Calculated properties

## Ir (110) on Ga2Te5 (101)
r2SCAN+rVV10 results
remark: this method failed a lab check: work of separation
interface separation energy: 3.23 J/m²

## orthorhombic CaLiN [Pnma]
r2SCAN meta-GGA results
electron Fröhlich coupling constant: 0.889
electron-polaron binding energy E_b: 58 meV
m*_pol (electron): 0.38 m_e
Fröhlich coupling constant α for holes: 2.69
hole polaron binding energy: 181 meV
hole-polaron mass m_pol: 5.0 m_e

## orthorhombic SnGa4O7 [Pmn2_1], hole-type charge carriers
r2SCAN + SOC results
thermoelectric power at 600 K and a carrier density of 1e+18 cm⁻³: 758 uV/K
thermoelectric power at 600 K and a carrier density of 1e+19 cm⁻³: 560 uV/K
thermoelectric power at 600 K and a carrier density of 1e+20 cm⁻³: 364 uV/K
thermoelectric power at 600 K and a carrier density of 1e+21 cm⁻³: 177 uV/K

## KBiTe2O8 [C2/c]
r2SCAN shifted to the HSE06 gap results
direct absorption edge (α = 1 μm⁻¹): 3.61 eV
theoretical optical absorption onset relative to E_g: 0.33 eV
direct absorption edge (α = 10 μm⁻¹): 3.69 eV
direct optical absorption coefficient α at λ = 589 nm: 0.00 per μm
maximum theoretical PV efficiency for a 0.5-micrometer-thick absorber (direct absorption only): 0.8 %

## tetragonal AlPd12La3 [P4/mmm]
r2SCAN meta-GGA results
formation energy: -0.75 eV atom⁻¹

## trigonal VBiTlI6 [P312]
r2SCAN+U+rVV10 results
E_above_hull: 45 meV atom⁻¹
D_calc: 5.46 g cm⁻³
ΔH_f (incl. SOC): -0.546 eV atom⁻¹

## YFe2OsB2 [P6422]
r2SCAN meta-GGA results
cell volume per atom: 12.3 Å³/atom

## triclinic C16H28N6O18P4Zn2 [P-1]
r2SCAN+rVV10 results
E_above_hull: 198 meV atom⁻¹
cohesive energy (E_coh): 4.65 eV atom⁻¹
D_calc: 2.07 g cm⁻³

## trigonal NiCu2Tl3Br9 [P-3m1]
r2SCAN+U+rVV10 results
N(E_F): 0.28 per eV per atom

## trigonal Fe3Ca3SbSi2O14 [P321]
r2SCAN+U results
D_calc: 3.94 g cm⁻³

## tetragonal Ga2Nb3 [P4/mbm]
r2SCAN meta-GGA results
ħΩ_p: 3.7 eV
rms Fermi velocity: 0.49 ×10⁶ m/s
Fermi-level density of states g(E_F) summed over spin: 0.37 per eV per atom
λ_e-ph: 0.22
transport e-ph coupling strength (λ_tr): 0.23
λ_tr-weighted median phonon energy: 19 meV

## orthorhombic PaBa2RbS5 [Immm]
r2SCAN+rVV10 results
magnitude of C_Q(Ba): 38.2 MHz
highest pure quadrupole resonance frequency of barium: 19.9 MHz
electric field gradient V_zz at Pa: -15.2 ×10²¹ V/m²
quadrupole asymmetry parameter for protactinium: 0.36